According to DFT (r2SCAN), CuInHfTe$_{2}$S in Cmcm has an electron DOS mass m$_{de}$ of 0.35 m_e, a conduction band effective density of states N$_{c}$ at 300 K of 5.2e+18 per cm³, an energy distance from the lowest conduction band to the next of 0.15 eV, a hole mass of 0.27 m_e, a density of states effective mass of holes of 0.61 m_e and a 300 K effective density of valence-band states N$_{V}$ of 1.2e+19 per cm³.
According to r²SCAN+rVV10, CsLiTcI$_{6}$ in P312 has a ΔE to next VB (same spin) of 0.00 eV.
According to DFT (r2SCAN), MnTi$_{3}$Se$_{6}$ in R$\bar{3}$ has a density of states at the Fermi energy of 0.44 per eV per atom.
According to r²SCAN+rVV10, a cubic GeTe (100)/hexagonal BN (0001) junction has an interfacial work of separation of 0.339 J m-2, a shortest interatomic distance across the interface of 3.62 angstrom and a potential step due to the interface dipole of 0.284 eV.
According to r²SCAN+rVV10, Ba$_{2}$Ni$_{2}$Ge(0001) surface in R$\bar{3}$m (top layer Ba, then Ni) has an E$_{vac}$ − E$_{F}$ of 2.89 eV.
At the hybrid DFT (HSE06) level, Ca2ThGeMo2O12 in #88 shows a mass density of 5.49 g cm⁻³ and an energy relative to competing phases of 25 meV/atom.
At the DFT (r2SCAN) level, ScInF4 in C2/c shows a formation energy from the elements of -3.45 eV/atom.
At the PET-OMat-S (machine-learned potential) level, CaAuLiGe$_{2}$ in I$\bar{4}$m2 shows a lowest optical-branch frequency at the BZ center (negative for an imaginary mode) of 68.32 cm⁻¹.